{"formula": "C8H14N4NiO8", "sg": "C2/c", "xc": "r²SCAN+rVV10", "electron effective mass m* [m_0]": 6.40}
{"formula": "BaNiIn4", "sg": "Pmma", "xc": "r2SCAN", "Ba 5p PDOS per atom integrated over occupied states": 5.9, "E_F-referenced center of mass of the occupied Ba 5p partial DOS [eV]": -14.14, "Ni 3d PDOS per atom integrated over occupied states": 8.9, "E_F-referenced center of mass of the occupied Ni 3d partial DOS [eV]": -1.86, "In 5s PDOS per atom integrated over occupied states": 1.2, "E_F-referenced center of mass of the occupied In 5s partial DOS [eV]": -5.39}
{"formula": "La3Ni4", "sg": "Immm", "xc": "r2SCAN", "ħω_p (intraband, unscreened) [eV]": 3.31, "lowest of the three principal unscreened plasma energies [eV]": 2.46, "lowest plasmon energy ħω_pl [eV]": 10.18, "negative of the ratio of the real to the imaginary part of the permittivity at 633 nm": 0.17, "solar absorptance of an opaque sample [%]": 40, "T_vis of a 10 nm film [%]": 20}
{"formula": "HfZrCoIr", "sg": "F-43m", "xc": "r2SCAN", "absorptive part of the interband relative permittivity at 3 eV": 15, "absorptive part of the interband relative permittivity at 5 eV": 13}
{"formula": "Sr3NbFe2O9", "sg": "P-3m1", "xc": "PBEsol", "elastic constant C13 [GPa]": 82.39, "elastic constant C33 [GPa]": 284.0, "elastic constant C44 [GPa]": 88.89, "Hill-averaged Poisson ratio": 0.243, "aggregate compressional wave velocity V_P [km s⁻¹]": 6.852, "shear sound speed (polycrystalline) [km s⁻¹]": 3.994}
{"formula": "m-hafnia", "case": "N-for-O substitution paired with a Sn-for-Hf substitution (N_{O}–Sn_{Hf})", "xc": "HSE06", "remark": "some electrons of N_O–Sn_Hf(-3) may be the host's own", "trap level E_t − E_v (-/3-) [eV]": 5.04, "trap depth E_c − E_t (-/3-) [eV]": 0.64}
{"formula": "n = 2 Ruddlesden–Popper Ba3Hf2S7", "case": "electron transport", "xc": "HSE06 + spin-orbit coupling", "maximum PF/τ at 300 K [×10¹⁰ W/(m K² s)]": 5.4, "maximum PF/τ at 600 K [×10¹⁰ W/(m K² s)]": 15, "maximum PF/τ at 900 K [×10¹⁰ W/(m K² s)]": 23}
{"formula": "Mn2P (dimanganese phosphide)", "sg": "I4/mcm", "case": "+1.2% shear strain between [001] and [110]", "xc": "PET-OMAD-S (machine-learned potential)", "lowest q = 0 optical phonon frequency ν_opt (minus sign if imaginary) [1/cm]": 198.7}
{"formula": "HfAu3", "sg": "Pmmn", "xc": "vdW-DF2", "formation energy [eV atom⁻¹]": -0.41}
{"formula": "tetragonal Ru2Si3", "sg": "P-4c2", "xc": "r2SCAN", "ρ [g/cc]": 6.913, "average nearest-neighbor distance ⟨d_NN⟩ [angstrom]": 2.328, "unit cell dimension a [angstrom]": 5.572, "lattice parameter c [angstrom]": 8.864, "Ru-site bond distance averaged over the first neighbor shell [angstrom]": 2.500, "experiment": "density 6.96 g/cm³ (tetragonal, 300 K), a = 5.52 Å (tetragonal)"}
{"formula": "BiMgTiO5", "sg": "P21/c", "xc": "r2SCAN", "density of states at the Fermi level with spin-orbit coupling [per eV per atom]": 0.17}
{"formula": "SrO", "sg": "P63/mmc", "xc": "r2SCAN", "static ε_r": 13.5, "experiment": "SrO (cubic, Fm-3m): static permittivity 13.3"}
{"formula": "Na2LaBiS4", "sg": "P2/m", "xc": "PBEsol", "formation energy [eV atom⁻¹]": -1.33}
{"formula": "Ba3CdTa2O9 (barium cadmium tantalate)", "sg": "P-3m1", "case": "N-for-O substitution (N_{O}), site 3e at 0.5 0 0, in the growth that favours it most", "xc": "r²SCAN with HSE06 band edges", "remark": "further charges may be stable", "ΔE_f(q = +1) with the Fermi energy at the VBM [eV]": 1.31, "ΔE_f(q = 0) with the Fermi energy at the VBM [eV]": 2.98, "ΔE_f(q = -1) with the Fermi energy at the VBM [eV]": 4.91}
{"formula": "Ba4B2ON4", "sg": "Cmce", "case": "N-on-B antisite defect (N_{B})", "xc": "HSE06", "remark": "further charges may be stable", "trap level E_t − E_v (2+/0) [eV]": 1.74, "trap depth E_c − E_t (2+/0) [eV]": 2.27, "acceptor ionization energy (0/-) [eV]": 3.34, "trap depth E_c − E_t (0/-) [eV]": 0.67, "trap level E_t − E_v (-/2-) [eV]": 3.43, "trap depth E_c − E_t (-/2-) [eV]": 0.57}
{"formula": "Pa6P2Te3S", "sg": "C2/m", "xc": "r²SCAN+rVV10", "E_F-referenced center of mass of the occupied Te 5s partial DOS [eV]": -12.42, "Te 5p PDOS per atom integrated over occupied states": 4.0, "E_F-referenced center of mass of the occupied Te 5p partial DOS [eV]": -4.14, "S 3p PDOS per atom integrated over occupied states": 3.9, "E_F-referenced center of mass of the occupied S 3p partial DOS [eV]": -5.52}